{"formula": "manganese selenate", "sg": "Cmcm, #63", "xc": "r2SCAN", "remark": "other calculations of this phase find no net moment", "net moment m per formula unit [Bohr magnetons]": 5.00}
{"formula": "Rh5La2B4", "sg": "Fmmm, #69", "xc": "PBE", "total spin moment [μB/formula unit]": 0.00}
{"formula": "CrC4", "sg": "P4/mnc, #128", "xc": "SCAN+rVV10", "remark": "another spin order may be lower", "magnetic moment [μB per formula unit]": 2.70}
{"formula": "SrNi4As6", "sg": "C2/c", "xc": "PBE", "net moment [μB/formula unit]": 0.00}
{"formula": "Cs2B2S3O13", "sg": "P21/c", "xc": "r²SCAN+rVV10", "total magnetization [μB per formula unit]": 0.00}
{"formula": "Cu3Au-type MnNi3", "xc": "r2SCAN", "magnetic moment per formula unit [μB]": 5.46}
{"formula": "GaNiTi", "sg": "P-62m, #189", "xc": "r2SCAN", "remark": "the magnetic order is undecided", "magnetic moment [μB per formula unit]": 0.4}
{"formula": "Cu6CeSi2", "sg": "P4/mmm, #123", "xc": "r2SCAN", "total magnetization [μB per formula unit]": 0.00}